DFT results

r2SCAN run on amorphous W78Al22 (remark: a learned potential made the glass; some cells are partly ordered; not converged) finished: Seebeck coefficient at 300 K = 0.7 μV/K
r2SCAN run on Mo52Ta26Si22 glass (at.%) (remark: a learned potential made the glass; not converged) finished: Seebeck coefficient at 300 K = 0.4 μV/K
r2SCAN run on amorphous W56Zr5N39 (at.%) (remark: a learned potential made the glass; not converged) finished: Seebeck coefficient at 300 K = -1.0 μV/K